Compound  Space group  Theory  Remark  Result
BiIn2O6Sc  P-6m2  SevenNet-l3i5 (machine-learned potential)  -  unit cell volume 289.8 Å³; number of atoms in the cell 20; volume per atom 14.49 Å³
InPuS4Tl2  P2/m  r2SCAN+rVV10  -  conventional cell volume 203.8 Å³; number of formula units Z 1
Cs2CuTe2  C2/m  MACE-MPA-0 (machine-learned potential)  -  cell volume V 399.3 Å³; number of atoms in the cell 10
Nb3Sb4Ta  Fdd2  GGA-PBE  -  volume of the unit cell 1373 Å³; number of formula units Z 8
CsPbI3  P63/mmc  r2SCAN+rVV10  -  volume of the conventional unit cell 469.6 Å³; number of formula units Z 2
L12 Pt3Zn  Pm-3m  GGA-PBEsol  -  unit-cell volume (Z = 1) 58.20 Å³
C14H10In2Cl4O4  P-1  r2SCAN+D3(BJ)  -  cell volume V (Z = 1) 437.2 Å³
PbTe2Zn  I4/mcm  AM05  -  unit cell volume (Z = 4) 445.7 Å³
Bi2S  P-3m1  r2SCAN+rVV10  -  cell volume V (36 atoms) 1079 Å³
AgAsLi2S4  I-42m  PET-OMat-S (machine-learned potential)  -  unit-cell volume (16 atoms) 341.5 Å³; volume per atom 21.35 Å³
Br2Cl2H2LiRb  P1  r²SCAN  -  unit cell volume 407.5 Å³; number of atoms in the cell 16
Hg2As3Br  C2/c  r2SCAN+D3  -  unit cell volume (Z = 4) 611.0 Å³
N5Nb4  I4/m  r2SCAN+rVV10  -  conventional cell volume (Z = 2) 201.4 Å³
Bi2O2Te  I4/mmm  GGA-PBEsol  -  unit cell volume 198.7 Å³; number of atoms in the cell 10
MoN2V  Pmm2  GGA-PBEsol  -  cell volume (Z = 1) 36.63 Å³; volume per atom 9.157 Å³
Cd2MgS6Zn3  P3m1  PET-MAD-S 1.6 (machine-learned potential)  -  volume of the unit cell (Z = 1) 263.6 Å³; volume per atom 21.97 Å³
spinel CdIn2O4  Fd-3m  HSE  -  unit-cell volume 776.7 Å³; number of formula units Z 8
HLi3Te  Pm-3m  GGA-PBEsol  -  unit cell volume (5 atoms) 71.36 Å³; volume per atom 14.27 Å³
MoTaTe4  P-62m  r2SCAN+rVV10  -  cell volume (Z = 3) 472.3 Å³
Cl3Li2P3Ta2  Amm2  MACE-MPA-0 (machine-learned potential)  doubtful: it relaxed to a cell whose proportions differ from the given one's by over 8%  cell volume V (20 atoms) 369.4 Å³
CHf2Mg  R3m  MS-B86bl  -  unit cell volume (hexagonal axes) 218.9 Å³; number of atoms in the cell 12
CuDyGe  P6_3mc  LAK  -  unit cell volume (Z = 2) 116.5 Å³
Nb2Re7  P-3m1  r²SCAN  -  unit cell volume 138.7 Å³; number of atoms in the cell 9
C2La2OS  Cm  r²SCAN  -  unit cell volume 253.3 Å³; number of formula units Z 2